{"compound": "Ni2GaSeS2", "space_group": "P1", "system": "at 600 K", "method": "r2SCAN", "lattice thermal conductivity [W/(m K)]": 1.7, "isotopically pure lattice thermal conductivity [W/(m K)]": 1.7, "lattice thermal conductivity in 100 nm grains [W/(m K)]": 1.4, "lattice thermal diffusivity [mm²/s]": 0.79, "isochoric heat capacity [MJ/(m³ K)]": 2.16, "heat capacity weighted anharmonic linewidth percent of frequency": 3.6}